{"compound": "EuInN", "space_group": "P4/nmm", "method": "r²SCAN", "energy of formation [eV/atom]": -0.8}
{"compound": "In2Ga2N3As", "space_group": "P3m1", "method": "optB86b-vdW", "energy of formation [eV/atom]": -0.1}
{"compound": "RuFe2ZnC", "space_group": "P4/mmm", "method": "MACE-MPA-0 (machine-learned potential)", "energy of formation [eV/atom]": 0.0}
{"compound": "ordered MgZr0.5Ti0.5Ni2Bi2", "space_group": "I-4", "method": "WC", "remark": "doubtful: it includes the strain energy of another functional's geometry", "energy of formation [eV/atom]": -0.2}
{"compound": "NaAgF6", "space_group": "R-3", "method": "GGA-PBEsol", "energy of formation [eV/atom]": -1.3}
{"compound": "La2AgGa4Al3", "space_group": "P-4m2", "method": "r²SCAN", "energy of formation [eV/atom]": -0.5}
{"compound": "In3Al2As2Bi3", "space_group": "Imm2", "method": "GGA-PBEsol", "energy of formation [eV/atom]": 0.0}
{"compound": "Cu(ClO4)2·8H2O", "space_group": "P2_1/c", "method": "r2SCAN+rVV10", "energy of formation [eV/atom]": -0.8}
{"compound": "Y5N", "space_group": "R-3m", "method": "PET-OMAD-S (machine-learned potential)", "energy of formation [eV/atom]": -0.6}
{"compound": "gallium(III) nitride (GaN)", "space_group": "P4_2/mnm", "method": "r²SCAN", "energy of formation [eV/atom]": -0.6, "measured": "GaN (P63mc): formation enthalpy -37.7 kcal/mol (standard heat of formation extracted from N2 equilibrium pressure curve, equilibrium N2 pressure)"}
{"compound": "Li4Ca3P4", "space_group": "Immm", "method": "r²SCAN", "energy of formation [eV/atom]": -1.1}
{"compound": "BaCuAmS3", "space_group": "Cmcm", "method": "r²SCAN", "energy of formation [eV/atom]": -1.8}
{"compound": "Fe7Ga", "space_group": "I4/mmm", "method": "r2SCAN+rVV10", "energy of formation [eV/atom]": -0.1}
{"compound": "MgZnMo2N4", "space_group": "P-3m1", "method": "AM05", "energy of formation [eV/atom]": -0.8}
{"compound": "CaZn(CO3)2", "space_group": "R-3", "method": "r²SCAN", "energy of formation [eV/atom]": -2.0}
{"compound": "PdNiSn", "space_group": "P4/nmm", "method": "MACE-MPA-0 (machine-learned potential)", "energy of formation [eV/atom]": -0.3}
{"compound": "ordered PbSnTe1.5Se0.5", "space_group": "Cm", "method": "PET-OMAD-S (machine-learned potential)", "energy of formation [eV/atom]": -0.4}
{"compound": "SnP2S6", "space_group": "R3", "method": "vdW-DF-cx", "energy of formation [eV/atom]": -0.3}
{"compound": "Ba5Ti2Re2O13", "space_group": "Cmcm", "method": "r²SCAN", "energy of formation [eV/atom]": -2.9}
{"compound": "SrAlGaS4", "space_group": "I222", "method": "r²SCAN", "energy of formation [eV/atom]": -1.5}
{"compound": "SnSi4C", "space_group": "P3m1", "method": "r2SCAN+rVV10", "energy of formation [eV/atom]": 0.3}
{"compound": "In3Au3AlAs7", "space_group": "R3m", "method": "BEEF-vdW", "remark": "doubtful: it includes the strain energy of another functional's geometry", "energy of formation [eV/atom]": 0.0}
{"compound": "Fr2Cd2O3", "space_group": "C2/m", "method": "r²SCAN", "energy of formation [eV/atom]": -1.2}
{"compound": "Ba2SrInC", "space_group": "P4/mmm", "method": "MACE-MPA-0 (machine-learned potential)", "energy of formation [eV/atom]": 0.2}